DFT-r2SCAN run on Mg2RuO4 in P4122, (110) surface, ending in half a plane of Mg over Mg2Ru2O6 finished: local magnetic moment of the topmost Ru atoms = 1.06 Bohr magnetons
DFT-r2SCAN run on CrMnAl in No. 107, (1 1 0) surface plane, terminated by CrMnAl over CrMnAl finished: local magnetic moment of the topmost Mn atoms = 3.63 Bohr magnetons, local magnetic moment of the topmost Cr atoms = 3.21 Bohr magnetons
r2SCAN+U run on Bi2NiMnO6 in P21/c, (010) surface, ending in O over O and Bi finished: local magnetic moment of the topmost Ni atoms = 1.62 Bohr magnetons, local magnetic moment of the topmost Mn atoms = 3.20 Bohr magnetons
DFT-r2SCAN run on FePd5 in No. 65, (1 1 0) surface plane, terminated by half a layer of Fe over Pd finished: local magnetic moment of the topmost Fe atoms = 3.54 Bohr magnetons, local magnetic moment of the topmost Pd atoms = 0.32 Bohr magnetons